First-principles data

1. monoclinic CsAuSnS3 (C2/m, #12): r2SCAN+rVV10 Au–S nearest-neighbor distance 2.30 Å, Sn–S nearest-neighbor distance 2.38 Å, Cs–S nearest-neighbor distance 3.68 Å
2. LaIrPdGe2 (P4/nmm): r²SCAN Ir–Ge nearest-neighbor distance 2.43 Å, Pd–Ge nearest-neighbor distance 2.56 Å, La–Ge nearest-neighbor distance 3.26 Å
3. monoclinic Na2Cu2MgSe4 (C2/m, #12): r²SCAN Cu–Se nearest-neighbor distance 2.42 Å, Mg–Se nearest-neighbor distance 2.67 Å, Na–Se nearest-neighbor distance 3.07 Å
4. Ni5Pt7 (P-1): r²SCAN Ni–Pt nearest-neighbor distance 2.56 Å